MACE-MPA-0 (machine-learned potential) predicts that HfSnO4 (space group Pmmn, #59) has a unit cell volume of 137.7 Å³ and a number of atoms in the cell of 12.